First-principles data

At the r2SCAN level, Ag2InSeS2 [Cc] (+1% biaxial strain in the (001) plane) shows a maximum distance from Ag to its first-shell neighbors of 2.616 angstrom and a lattice strain Δd/d_0 of the (001) planes of -1.124 %.